First-principles data

Within r2SCAN+rVV10, Fm-3m Cu(111) on I4/mmm Sr4P2O(101), fit 3 is found to have a shortest distance across of 2.34 Å and an interface dipole of 3.17 eV. A neutral Al-on-Ag antisite in intermetallic VAgAl$_2$ (P4/mmm, #123) (32-site supercell, all Δμ = 0 relative to the elemental phases) was studied in r2SCAN+D3(BJ)-ATM, where its defect formation energy equals 0.79 eV. intermetallic Ag$_2$Au$_4$Zn$_3$ (C2/m, #12) was studied in r2SCAN, where its elastic constant (C11) equals 165 GPa, its elastic constant (C12) equals 104 GPa, its elastic constant (C13) equals 104 GPa, its elastic constant (C22) equals 154 GPa, its elastic constant (C23) equals 123 GPa and its elastic constant (C33) equals 156 GPa. Ca$_2$SeF$_2$ (I4/mmm, #139) was studied in PET-MAD-S 1.6+D3(BJ) (machine-learned potential) (remark: without LO-TO splitting), where its top optical phonon equals 373 cm-1. Within HSE06, SrLa3Cr4O12 (Cm) is found to have a sizes of the largest moments within atomic spheres (Cr) of 2.29 μB. Within HSE06, the (010) surface of Ta2O5 (C2/m) (ending in Ta2O5 over Ta2O5, from the bulk band edges) is found to have a surface ionization energy of 7.68 eV. P8SeS3 (P1) was studied in rVV10, where its shear modulus (Hill average) equals 16.81 GPa, its Young's modulus (Hill average) equals 41.03 GPa, its highest zone-centre vibration of the computed cell equals 493.4 cm⁻¹, its energy of mixing from P2Se and P2S in the C2/m structure equals 0.332 meV/atom and its Poisson's ratio (Hill average) equals 0.220. Within r2SCAN, intermetallic Zr$_6$VRh$_5$ (Immm, #71) is found to have a magnetisation of 0.13 T and a spin polarisation at Fermi level of -16 %.